Simulation summary

Calculations on Ni4V4SbTe7 (space group #6) with r2SCAN+rVV10 yield a magnetic moment of 0.00 μB per formula unit.
With DFT-r2SCAN, we obtain for Co2Pd16Ge9 (space group Amm2) (remark: the magnetic order is undecided) a magnetic moment of 3.92 μB per formula unit.
Calculations on BaCoIrCu (space group #8) with DFT (LDA) (remark: another spin order may be lower) yield a magnetic moment of 1.22 μB per formula unit.
Calculations on Ba2PtNi (space group #160) with optPBE-vdW yield a magnetic moment of 0.02 μB per formula unit.
With DFT-r2SCAN, we obtain for TiW18O38 (space group #12) a magnetic moment of 0.00 μB per formula unit.
With DFT-r2SCAN, we obtain for BaPbMnReO6 (space group #44) a magnetic moment of 0.00 μB per formula unit.
With PBE+U, we obtain for Cr2FeF9 (space group #63) a magnetic moment of 0.00 μB per formula unit.
Calculations on PdRhTe2 (space group P-3m1) with DFT-r2SCAN yield a magnetic moment of 0.00 μB per formula unit.